Computed values

Crystal, Symmetry, Theory, Remark, Result
Al2InAs3, "P3m1, trigonal", DFT (PBE), -, unit-cell volume 152.4 Å³; number of atoms in the cell 6
PtTeO3, "P2_1/m, monoclinic", rVV10, -, unit-cell volume 160.6 Å³; number of formula units Z 2
Al4Pt2W, "R-3m, rhombohedral", hybrid DFT (HSE06), -, unit-cell volume (hexagonal axes) 327.1 Å³; number of atoms in the cell 21
YLa7, "Fm-3m, cubic", DFT (r2SCAN), -, unit-cell volume 1171 Å³; number of formula units Z 4
BeGeN2, I-42d, hybrid DFT (HSE06), -, unit-cell volume 146.1 Å³; number of atoms in the cell 16
V8NiMn3O16, "Cm, monoclinic", PBE+U, -, unit-cell volume 647.4 Å³; number of atoms in the cell 56
HfZrGe2O8, Pmmm, MACE-MPA-0 (machine-learned potential), -, unit-cell volume 138.3 Å³; number of formula units Z 1
Li4GeSe4, "I222, orthorhombic", HSEsol, -, unit-cell volume (18 atoms) 392.8 Å³
NbTaK2O6, "P4/mmm, tetragonal", SevenNet-0 (machine-learned potential), -, unit-cell volume 132.3 Å³; number of formula units Z 1
YClBr2, "C2/m, monoclinic", PET-OMat-S+D3(BJ) (machine-learned potential), -, unit-cell volume (Z = 4) 533.7 Å³
CsH4F5, "Fdd2, orthorhombic", DFT (r2SCAN), -, unit-cell volume 1151 Å³; number of atoms in the cell 80
A15 PtCr3, "Pm-3n, cubic", r2SCAN+rVV10, "doubtful: a missing or small moment may come from starting with too little spin, or none", unit-cell volume (Z = 2) 98.92 Å³
GdCuHg10Se4S8, P1, r2SCAN+rVV10, -, unit-cell volume 628.8 Å³; number of formula units Z 1
Ga3AlBAs5, Imm2, vdW-DF-cx, -, unit-cell volume (Z = 2) 430.8 Å³; volume per atom 21.54 Å³
CaNa2H4, "Cmmm, orthorhombic", DFT (r2SCAN), -, unit-cell volume (14 atoms) 202.7 Å³
LaLuAl2O6, R32, SevenNet-l3i5 (machine-learned potential), -, unit-cell volume (hexagonal axes) 319.5 Å³; number of atoms in the cell 30
Zr4InGeN2, P-6m2, vdW-DF3-opt2, -, unit-cell volume (Z = 1) 132.2 Å³; volume per atom 16.53 Å³
Cd2K2STeSe, "Cm, monoclinic", DFT (r2SCAN), -, unit-cell volume (14 atoms) 444.2 Å³; volume per atom 31.73 Å³
Ga2AuAgTe4, "P1, triclinic", DFT (PBEsol), -, unit-cell volume (8 atoms) 222.6 Å³
ZnCdMgSe3, "Imm2, orthorhombic", DFT (r2SCAN), -, unit-cell volume 310.4 Å³; number of atoms in the cell 12
NaSbF4, "R-3m, rhombohedral", DFT-LDA, -, unit-cell volume (hexagonal axes) 240.9 Å³; number of formula units Z 3
AlFeV7Ta3, "P3m1, trigonal", SOGGA, -, unit-cell volume (12 atoms) 168.9 Å³
Mo2W3, "Fmmm, orthorhombic", EAM (force field), -, unit-cell volume 316.9 Å³; number of atoms in the cell 20
rhombohedral perovskite NbKO3, -, DFT (r2SCAN), -, unit-cell volume (hexagonal axes) 195.2 Å³; number of formula units Z 3